Bi3In3ZrTe8 (R-3m, No. 166) was studied in DFT-r2SCAN, where its ρ_calc equals 6.614 g cm⁻³, its average nearest-neighbour interatomic distance equals 3.090 angstrom, its lattice parameter along the a axis equals 8.895 angstrom, its lattice parameter c equals 22.90 angstrom and its mean bond length between the Bi site and its 6 nearest neighbours equals 3.162 angstrom. amorphous Si23Te77 was studied in r²SCAN+rVV10 (remark: a learned potential made the glass), where its density d equals 4.78 g cm⁻³. Na2SO4 (Fddd, No. 70) was studied in DFT-r2SCAN, where its ρ_calc equals 2.73 g cm⁻³, its signed distance to the hull of all other phases (positive above) equals 8 meV/atom and its cohesive energy (E_coh) equals 4.30 eV per atom. In the lab, Na2SO4 (thenardite, Fddd) shows a density of 2.7 g/cm³ (specific gravity). Pt2VNiGe2 (P-4m2, No. 115) was studied in DFT-PBEsol, where its ρ_calc equals 12.25 g cm⁻³, its average nearest-neighbour interatomic distance equals 2.546 angstrom, its lattice parameter along the a axis equals 3.765 angstrom, its lattice parameter c equals 6.169 angstrom and its mean bond length between the V site and its 12 nearest neighbours equals 2.637 angstrom. Te7S (P3221, No. 154) was studied in r²SCAN+rVV10, where its ρ_calc equals 5.73 g cm⁻³, its signed distance to the hull of all other phases (positive above) equals 36 meV/atom and its cohesive energy (E_coh) equals 2.54 eV per atom. Within DFT-r2SCAN, MgScSbO5 (P-1, No. 2) is found to have a ρ_calc of 4.85 g cm⁻³, a signed distance to the hull of all other phases (positive above) of 14 meV/atom and a cohesive energy (E_coh) of 5.48 eV per atom. amorphous tin zinc indium gallium oxide (Sn0.51Zn0.18In0.17Ga0.14O1.665) was studied in r²SCAN+rVV10 (remark: a learned potential made the glass), where its density d equals 6.37 g cm⁻³. Within DFT-r2SCAN, LiNpSb2 (P4/nmm, No. 129) is found to have a ρ_calc of 7.96 g cm⁻³, a signed distance to the hull of all other phases (positive above) of -33 meV/atom, a cohesive energy (E_coh) of 3.58 eV per atom and a DOS(EF) of 0.18 per eV per atom. Within DFT-r2SCAN, Mo2CrNi3Si3 (Pnma) is found to have a ρ_calc of 7.45 g cm⁻³, a signed distance to the hull of all other phases (positive above) of 6 meV/atom, a cohesive energy (E_coh) of 5.22 eV per atom and a DOS(EF) of 0.53 per eV per atom. amorphous aluminum silicon strontium oxide (Al0.67Si0.25Sr0.08O1.585) was studied in r²SCAN+rVV10 (remark: a learned potential made the glass), where its volumetric mass density equals 3.040 g cm⁻³, its Young's modulus equals 110.701 GPa, its average cation coordination equals 4.571, its mean nearest-neighbour bond distance equals 1.874 angstrom and its formation energy relative to the pure elements equals -3.151 eV per atom. Within DFT-r2SCAN, Ca2Zn2Sb2O (P63/mmc, No. 194) is found to have a ρ_calc of 5.002 g cm⁻³, an average nearest-neighbour interatomic distance of 2.423 angstrom, a lattice parameter along the a axis of 4.336 angstrom, a lattice parameter c of 19.18 angstrom and a mean radius of the first coordination shell around the calcium site of 2.976 angstrom. FeIr3 (Pm-3m, No. 221) (+0.75% uniaxial strain along [110]) was studied in DFT-PBEsol, where its ρ_calc equals 19.54 g cm⁻³, its average nearest-neighbour interatomic distance equals 2.664 angstrom, its minimum distance from Ir to its nearest neighbors equals 2.664 angstrom, its distance from iridium to the furthest atom in its first coordination sphere equals 2.685 angstrom and its average lateral strain equals -0.172 %. As measured, unstrained FeIr3 (chengdeite, Pm-3m) has a density of 19.3 g/cm³ (X-ray density). Sc2WN4 (Fd-3m, No. 227) was studied in DFT-r2SCAN, where its ρ_calc equals 6.43 g cm⁻³ and its cohesive energy (E_coh) equals 6.44 eV per atom. Within r²SCAN+rVV10, amorphous In59Ge22W19 oxide (remark: a learned potential made the glass) is found to have a volumetric mass density of 6.341 g cm⁻³, a Young's modulus of 84.551 GPa, an average cation coordination of 5.299, a mean nearest-neighbour bond distance of 2.028 angstrom and a formation energy relative to the pure elements of -1.905 eV per atom. amorphous Bi61Zr31Ba8 oxide was studied in r²SCAN+rVV10 (remark: a learned potential made the glass), where its volumetric mass density equals 7.126 g cm⁻³, its Young's modulus equals 55.144 GPa, its average cation coordination equals 5.496, its mean nearest-neighbour bond distance equals 2.272 angstrom and its formation energy relative to the pure elements equals -2.231 eV per atom. Within DFT-r2SCAN, V3Mn3Si2 (R32, No. 155) is found to have a ρ_calc of 6.46 g cm⁻³. Ir2Ga (Pm, No. 6) was studied in DFT-r2SCAN, where its ρ_calc equals 17.86 g cm⁻³, its signed distance to the hull of all other phases (positive above) equals 38 meV/atom, its cohesive energy (E_coh) equals 5.95 eV per atom and its DOS(EF) equals 0.45 per eV per atom. Within r²SCAN+D4, Te (R-3m, No. 166) is found to have a ρ_calc of 6.63 g cm⁻³ and a DOS(EF) of 0.541 per eV per atom. When Te (hexagonal-rhombohedral, P3121) is measured, the density is 6.24 g/cm³ (293 K). Zn6Be21GeTe28 (R3, No. 146) was studied in DFT-r2SCAN, where its ρ_calc equals 5.15 g cm⁻³, its signed distance to the hull of all other phases (positive above) equals 44 meV/atom and its cohesive energy (E_coh) equals 3.22 eV per atom. Within DFT-r2SCAN, CuZnF4 (Cmmm) is found to have a ρ_calc of 5.02 g cm⁻³. Within r²SCAN+rVV10, a-Se-As-Ge-Te (31 at.% As, 24 at.% Ge and 8 at.% Te, balance Se) (remark: a learned potential made the glass) is found to have a density d of 4.66 g cm⁻³. RaCu4Se3 (Cmcm, No. 63) was studied in DFT-r2SCAN, where its ρ_calc equals 7.20 g cm⁻³, its signed distance to the hull of all other phases (positive above) equals 30 meV/atom and its cohesive energy (E_coh) equals 3.75 eV per atom. Within DFT-r2SCAN, V12CrAl3 (Pmmm, No. 47) is found to have a ρ_calc of 5.70 g cm⁻³. Within r²SCAN+rVV10, amorphous aluminum lanthanum titanium oxide (Al0.76La0.16Ti0.08O1.54) (remark: a learned potential made the glass) is found to have a density d of 3.91 g cm⁻³.